Computed values

| formula | space group | method | remark | result |
|---|---|---|---|---|
| Ba2Pd6SnSb | C2/m | r2SCAN | - | unit-cell volume (Z = 2) 480.8 Å³ |
| Rh5Al2As | Pbam | r2SCAN | - | cell volume 219.4 Å³; number of atoms in the cell 16 |
| VSnSe4 | P-3m1 | PBE+D3(BJ) | - | unit cell volume 134.3 Å³; number of atoms in the cell 6 |
| CdAl2Se3Te | P1 | r2SCAN | - | conventional cell volume (Z = 1) 194.9 Å³ |
| Ni2AuAg | Fm-3m | HSE06 | doubtful | unit cell volume (Z = 4) 226.8 Å³ |
| WN | P6_3mc | r2SCAN | - | cell volume 162.1 Å³; number of atoms in the cell 16 |
| BaCaSnCl6 | P-31c | r2SCAN+rVV10 | - | unit-cell volume 576.0 Å³; number of formula units Z 2 |
| Sr4Nb5O15 | C2/m | r2SCAN | - | cell volume 642.7 Å³; number of formula units Z 2 |
| K2NaAl(BO3)2 | P-3m1 | r2SCAN | - | cell volume 132.4 Å³; number of atoms in the cell 12 |
| pyrite-type MgO2 | - | PET-MAD-S 1.6 (machine-learned potential) | - | conventional cell volume 113.3 Å³; number of atoms in the cell 12 |
| Fr2Pd2Br3Cl3 | R-3m | PET-MAD-S 1.6 (machine-learned potential) | - | cell volume V (hexagonal axes, 30 atoms) 823.3 Å³ |
| ScIrAl | Cmcm | r2SCAN | - | cell volume (Z = 4) 205.8 Å³; volume per atom 17.15 Å³ |
| Sr3Sc2O5Te | P4/mmm | r2SCAN | - | cell volume 191.7 Å³; number of atoms in the cell 11 |
| Y4ZrZn5 | P4/mmm | r2SCAN | - | unit-cell volume 217.2 Å³; number of atoms in the cell 10 |
| Rb2CoO3 | Cmce | r2SCAN | - | unit cell volume 907.7 Å³; number of atoms in the cell 48 |
| HfTaAg | P4/nmm | PBEsol | - | unit cell volume (6 atoms) 110.1 Å³ |
| BaPtP | P63/mmc | r2SCAN | - | cell volume V (Z = 2) 145.3 Å³ |
| Sc6CuTeSe | P-62c | r2SCAN+SOC | - | unit cell volume (Z = 2) 376.7 Å³ |
| GeS | R3m | optB88-vdW | - | cell volume V (hexagonal axes, Z = 3) 130.7 Å³ |
| La3NiIn3Ge2 | P-62m | MACE-MPA-0 (machine-learned potential) | - | unit cell volume 221.2 Å³; number of formula units Z 1; volume per atom 24.58 Å³ |
| Ag2MgGeTe4 | I-4 | LDA | - | volume of the conventional unit cell 484.6 Å³; number of formula units Z 2 |
| Sn5SSe3Te | R3m | CHGNet 0.3.0 (machine-learned potential) | - | unit cell volume (hexagonal axes) 846.6 Å³; number of atoms in the cell 30; volume per atom 28.22 Å³ |
| Cs2HgInBr6 | Fm-3m | r2SCAN+rVV10 | - | unit cell volume (Z = 4) 1392 Å³ |
| Sr2PbO4 | P2_1/m | PBEsol | - | volume of the conventional unit cell 259.0 Å³; number of formula units Z 2; volume per atom 18.50 Å³ |
| C6H6N2O4Se | Cc | r2SCAN+D4 | - | cell volume 799.1 Å³; number of atoms in the cell 76 |
| Ba3ScPt2Zn2O3 | P4/mmm | r2SCAN | - | unit-cell volume (Z = 2) 441.3 Å³; volume per atom 20.06 Å³ |
| Mg4CoPd2Ag | R-3m | PBEsol | not the ground state | cell volume (hexagonal axes, 24 atoms) 372.9 Å³; volume per atom 15.54 Å³ |
| Cd2Zn4STe2Se3 | Cm | PET-OMat-S (machine-learned potential) | - | unit cell volume (Z = 2) 647.4 Å³; volume per atom 26.98 Å³ |
| SnSeTe | P3m1 | PBEsol | - | volume of the unit cell (3 atoms) 80.71 Å³ |
| MgY3O | Pm-3m | SCAN+rVV10 | - | volume of the conventional unit cell 111.5 Å³; number of atoms in the cell 5; volume per atom 22.30 Å³ |
| MgSe2 | I4/mmm | PBE+D3(BJ) | - | volume of the unit cell (6 atoms) 125.3 Å³; volume per atom 20.88 Å³ |
| RbMgSb | P-6m2 | r2SCAN+rVV10 | - | unit cell volume (Z = 1) 112.3 Å³ |